First-principles data

Compound, Space group, Method, Result
Rb2CeP2S7, C2, HSE06, calculated least direct gap 3.31 eV
Ra2CdRuO6, Fm-3m, HSE06, calculated least direct gap 1.21 eV
SrAlON, Pca21, HSE06, calculated least direct gap 3.34 eV; calculated band gap with spin-orbit coupling 3.34 eV
BaAgHgF6, P1, HSE06, calculated least direct gap 3.54 eV; calculated band gap with spin-orbit coupling 3.01 eV
BaAs3, P21/c, HSE06, calculated least direct gap 1.79 eV; calculated band gap with spin-orbit coupling 1.55 eV
RbInCrBr6, P312, HSE06, calculated least direct gap 0.92 eV
Ba2LaNbO6, I4/m, HSE06, calculated least direct gap 4.68 eV; calculated band gap with spin-orbit coupling 4.56 eV
BiOS, I4/mmm, HSE06, calculated least direct gap 1.77 eV